First-principles data

Sr2NbN3 in C2/c, +1% (001) biaxial strain
functional: HSE06 hybrid DFT
calculated bandgap: 3.45 eV

Ba2Ag3AlGe4 in P-4m2
functional: r2SCAN meta-GGA
mean atoms-in-molecules (AIM) basin volume for Ba: 25.9 Å3
mean atoms-in-molecules (AIM) basin volume for Ag: 21.9 Å3
mean atoms-in-molecules (AIM) basin volume for Al: 12.9 Å3
mean atoms-in-molecules (AIM) basin volume for Ge: 24.6 Å3

gugiaite (Ca2BeSi2O7)
functional: HSE06 hybrid DFT
calculated E_g^dir: 7.16 eV
calculated energy gap including spin-orbit interaction: 6.89 eV

a-N-Si (42.9 at.% Si, balance N), La replacing Si (La(Si)), site average, Fermi energy at the valence band edge, referenced to double hexagonal close-packed La and elemental Si
functional: r2SCAN meta-GGA
remark: the same calculation in HSE06 failed its lab check in oxides; a learned potential made the glass
defect formation energy (q = 0): 3.01 eV
defect formation energy (q = -1): 3.33 eV

IrAuB in Fddd
functional: r2SCAN meta-GGA
g(E_F): 0.18 per eV per atom

ScPtCoCu in Pmmm
functional: PBEsol+DMFT
largest long-lived d-shell local moment in the paramagnetic state: 0.611 μB
maximum short-time (τ = 0) d-shell moment: 1.462 μB
quasiparticle mass enhancement 1/Z: 1.846

TbNi4Au in F-43m
functional: r2SCAN meta-GGA
interband ε_2 at 3 eV: 8.7
interband ε_2 at 5 eV: 6.2

In3Al2GaP5Bi in Cm
functional: PET-OMAD-S+D3(BJ) (machine-learned potential)
bulk modulus K: 68 GPa

Ba2InGaS5 in Cmc21
functional: r²SCAN+rVV10 and r²SCAN
mean LO phonon frequency ω_LO: 28 meV

VNbWRu3 in P4mm
functional: PET-MAD-S 1.6 (machine-learned potential)
wavenumber of the lowest-lying optical phonon at the Brillouin zone centre (negative if imaginary): 57.96 cm^-1

CrIr3 in P63/mmc
functional: r²SCAN + SOC
anisotropy constant K: -1.62 MJ/m³
magnetic anisotropy ΔE: -0.55 meV per magnetic atom
spin magnetization μ₀M: 0.20 T

Sr2PdZn4Ga3 in P-4m2
functional: r2SCAN meta-GGA
interband ε_2 at 0.5 eV: 76
interband ε_2 at 0.75 eV: 50
interband ε_2 at 1 eV: 29
interband ε_2 at 1.25 eV: 26
interband ε_2 at 1.5 eV: 23
interband ε_2 at 2 eV: 16

Cu2HgSiTe3Se in Cm, T/K = 300
functional: r²SCAN+rVV10
lattice contribution to the thermal conductivity: 1.7 W/m-K
lattice thermal conductivity without isotope scattering: 1.7 W/m-K
lattice thermal conductivity at a grain size of 100 nm: 1.0 W/m-K
lattice contribution to the thermal diffusivity: 1.2 mm²/s
C_V per unit volume: 1.50 MJ/(m³ K)
anharmonic linewidth/frequency (heat-capacity-weighted, %): 3.1

CaV4O9 in P4/n
functional: r²SCAN+U
rms vibrational amplitude of calcium along a single axis at T = 0 K: 0.048 Å
rms vibrational amplitude of vanadium along a single axis at T = 0 K: 0.038 Å
rms vibrational amplitude of oxygen along a single axis at T = 0 K: 0.059 Å

P42/mnm V8N(100) on P63/mmc NiAs(10-10)
functional: r²SCAN+rVV10
work of separation W_sep: 3.85 J m-2
shortest distance across the interface: 2.40 Å
contact potential V_c: -0.390 eV

TaCu8 in I4/mmm
functional: r2SCAN meta-GGA
calculated bandgap: 0.00 eV

MgTa2O6 in Amm2
functional: r²SCAN+D3(BJ)
ΔH_f: -2.88 eV per atom

TiC in P-6m2
functional: HSE06 hybrid DFT
remark: doubtful: it includes the strain energy of another functional's geometry
relative energy (rocksalt phase = 0): 776.5 meV/atom

Ti2CrCoRh2Al2 in P-4m2
functional: r2SCAN meta-GGA
bulk modulus K: 172 GPa

Fe2O(CO3)2 in P321
functional: r²SCAN+U
mean atoms-in-molecules (AIM) basin volume for Fe: 10.0 Å3
mean atoms-in-molecules (AIM) basin volume for C: 3.3 Å3
mean atoms-in-molecules (AIM) basin volume for O: 17.3 Å3

V3Pd13 in Amm2
functional: r2SCAN meta-GGA
mean atoms-in-molecules (AIM) basin volume for V: 10.2 Å3
mean atoms-in-molecules (AIM) basin volume for Pd: 15.7 Å3

RbScCr2O8 in C2/m, neutral native Cr interstitial (Cr(i)), supercell size: 36 atoms
functional: r²SCAN+rVV10
cell spin magnetic moment: 6 μB
maximum spin magnetic moment on a single atom: 2.628 μB

kesterite-type Cu2ZnSiSe4
functional: r2SCAN meta-GGA
root-mean-square displacement of selenium along the c axis at 298 K: 0.095 Å
root-mean-square displacement of selenium perpendicular to the c axis at 298 K: 0.094 Å

C16H22N2O5 in P1
functional: HSE06 hybrid DFT
calculated E_g^dir: 4.22 eV
calculated energy gap including spin-orbit interaction: 4.15 eV